First-principles data

InHf3O (#63)
functional: PBEsol
volume of the unit cell (Z = 4): 345.1 Å³
volume per atom: 17.26 Å³

K2Si4O9 (P63/m)
functional: r2SCAN0
volume of the unit cell: 355.8 Å³
number of formula units Z: 2

TiAl (R-3m)
functional: LDA
volume of the unit cell (hexagonal axes): 94.45 Å³
number of atoms in the cell: 6

MnHfO4 (#14)
functional: r²SCAN
volume of the unit cell: 129.2 Å³
number of atoms in the cell: 12

GaOsCo3 (#8)
functional: PBEsol
volume of the unit cell: 114.5 Å³
number of atoms in the cell: 10

pilsenite (Bi4Te3)
functional: HSE06
volume of the unit cell (hexagonal axes, 21 atoms): 740.5 Å³
volume per atom: 35.26 Å³

HgMg2SeTe2 (I-4m2)
functional: LDA
volume of the unit cell (Z = 2): 360.8 Å³

TiVCr2C2 (P4mm)
functional: SevenNet-0 (machine-learned potential)
volume of the unit cell (6 atoms): 63.41 Å³

zinc-blende boron phosphide (#216)
functional: r2SCAN+D3(BJ)
volume of the unit cell: 92.39 Å³
number of atoms in the cell: 8

ScGeSbTe4 (#160)
functional: LDA
volume of the unit cell (hexagonal axes, Z = 3): 596.6 Å³

Cu2Ga2O5 (R3m)
functional: r²SCAN
volume of the unit cell (hexagonal axes, 27 atoms): 290.3 Å³

InAl3Zn2O8 (#166)
functional: r2SCAN+D4
volume of the unit cell (hexagonal axes, 42 atoms): 426.0 Å³